Computed values

α-SnO (space group P4/nmm) by DFT-LDA -> unit cell volume 65.18 Å³, number of formula units Z 2